compound & symmetry & functional & result \\
\hline
rhombohedral VMo$_7$ & R$\bar{3}$m & r2SCAN & unit-cell volume (hexagonal axes) 735.4 Å³; number of atoms in the cell 48; volume per atom 15.32 Å³ \\
orthorhombic TaAu$_3$ & Pmmm & PBEsol & unit cell volume (4 atoms) 68.16 Å³; volume per atom 17.04 Å³ \\
rhombohedral perovskite cesium germanium tribromide & - & r2SCAN+rVV10 & volume of the unit cell (hexagonal axes) 522.6 Å³; number of formula units Z 3 \\
lucabindiite (KAs$_4$O$_6$Cl) & - & PET-MAD-S 1.6 (machine-learned potential) & volume of the unit cell 213.6 Å³; number of formula units Z 1; volume per atom 17.80 Å³ \\
Cd2SnSiN4 & Pc & SevenNet-0 (machine-learned potential) & cell volume 226.6 Å³; number of atoms in the cell 16 \\
rhombohedral HgInPSe & R3m & r2SCAN+rVV10 & cell volume (hexagonal axes) 323.8 Å³; number of formula units Z 3; volume per atom 26.98 Å³ \\
hexagonal Sc$_3$Zr$_3$IrSb$_2$ & P$\bar{6}$2m & PBEsol & conventional cell volume 193.9 Å³; number of formula units Z 1 \\
monoclinic Cs$_2$KPdCl$_5$F & Cm & HSE06 & unit cell volume (20 atoms) 593.8 Å³ \\
trigonal K$_2$PtC$_2$ & P$\bar{3}$m1 & PBE & unit cell volume (Z = 1) 122.9 Å³ \\
rhombohedral SnPb$_3$S$_8$ & R$\bar{3}$ & PET-OMat-S (machine-learned potential) & unit cell volume (hexagonal axes, Z = 3) 1004 Å³ \\
monoclinic FeGaPo$_2$ & P2/c & r2SCAN & cell volume 503.7 Å³; number of formula units Z 4 \\
tetragonal SrCu$_2$Ge$_2$ & I4/mmm & HSE06 & unit cell volume (Z = 2) 187.2 Å³ \\
cubic Mn$_2$BeGa & Fm$\bar{3}$m & r2SCAN & unit cell volume (16 atoms) 201.9 Å³ \\
trigonal ordered In$_{0.5}$Al$_{0.5}$As & P3m1 & LDA & cell volume 99.43 Å³; number of atoms in the cell 4 \\
cubic TiCu$_3$ & Fm$\bar{3}$m & TM & conventional cell volume 198.7 Å³; number of formula units Z 4 \\
HfGeSe4 & I41/a & SevenNet-l3i5 (machine-learned potential) & volume of the conventional unit cell 566.7 Å³; number of atoms in the cell 24 \\
tetragonal BaScAl & I4/mmm & HSE06 & unit cell volume 396.3 Å³; number of formula units Z 4 \\
Al3GaTeSe2S & Pm & PET-MAD-S 1.6+D3(BJ) (machine-learned potential) & volume of the conventional unit cell 205.1 Å³; number of formula units Z 1 \\
breithauptite (nickel antimonide) & - & LAK & cell volume 72.56 Å³; number of formula units Z 2; volume per atom 18.14 Å³ \\
trigonal yttrium iodide (YI$_3$) & P$\bar{3}$1m & PBE+D3(BJ) & cell volume (8 atoms) 329.8 Å³ \\
HfNb3O8 & Immm & r2SCAN & unit cell volume 287.5 Å³; number of formula units Z 2 \\
rhombohedral Tl$_2$Cd$_2$Pt$_3$S$_6$ & R$\bar{3}$m & r2SCAN+rVV10 & conventional cell volume (hexagonal axes, Z = 3) 865.8 Å³ \\
rhombohedral B$_7$N$_5$P$_2$ & R3m & SevenNet-0 (machine-learned potential) & unit-cell volume (hexagonal axes) 316.1 Å³; number of atoms in the cell 42 \\
monoclinic ZrTi$_3$O$_8$ & Pm & PBEsol & conventional cell volume 210.3 Å³; number of formula units Z 1 \\